crystal	symmetry	functional	remark	magnetic moment [μB per formula unit]
LuFeNSe	P4/mmm	rSCAN	not the ground state	3.65
Lu-Mn-Co compound Lu₂MnCo₂	Immm	PBEsol+SOC	other calculations of this phase find no net moment	2.60